With WC, we obtain for trigonal Ga2LaNi2Sc in P-3m1 a unit cell volume of 107.0 Å³ and a number of atoms in the cell of 6.
Calculations on hexagonal CSi3 in P-6m2 with HSE06 yield a cell volume V (8 atoms) of 117.7 Å³.
With r2SCAN, we obtain for Ir4B in R-3m a volume of the unit cell (hexagonal axes, Z = 6) of 398.8 Å³.
With r2SCAN, we obtain for trigonal O6ScTaTi in P-31c a unit cell volume of 206.1 Å³, a number of formula units Z of 2 and a volume per atom of 11.45 Å³.
With PBE, we obtain for tetragonal CsI4Tl in I-4 a cell volume V (Z = 2) of 664.0 Å³ and a volume per atom of 55.33 Å³.
Calculations on monoclinic As2Se3 in C2/m with HSE06+D3(BJ) yield a cell volume V (Z = 4) of 445.7 Å³.
Calculations on μ-Nb6Co7 in R-3m with r2SCAN yield a unit cell volume (hexagonal axes) of 540.5 Å³, a number of formula units Z of 3 and a volume per atom of 13.86 Å³.
With r2SCAN0, we obtain for orthorhombic FeO3Y in Pnma a cell volume of 221.8 Å³ and a number of formula units Z of 4.
With rev-vdW-DF2, we obtain for monoclinic Se3Si in P21/m a cell volume V of 193.1 Å³ and a number of atoms in the cell of 8.
Calculations on sulvanite-type Cu3Te4V with PET-OMAD-S (machine-learned potential) yield a cell volume (Z = 1) of 197.2 Å³.
With MACE-MPA-0 (machine-learned potential), we obtain for tetragonal Pd2Pt3Rh in P4/mmm a unit cell volume (6 atoms) of 91.59 Å³.
Calculations on hexagonal Au5Zn in P-62m with r2SCAN yield a volume of the unit cell (6 atoms) of 102.2 Å³ and a volume per atom of 17.03 Å³.